Within r²SCAN, Rb₃AuH₆ (space group I4/mmm) is found to have a mn* parallel to the (001) plane of 0.29 m₀ and a me* along c of 1.6 m₀. La4Cu4O4Se3S (space group P4mm) was studied in r²SCAN, where its mn* parallel to the (001) plane equals 0.44 m₀ and its me* along c equals 3.1 m₀.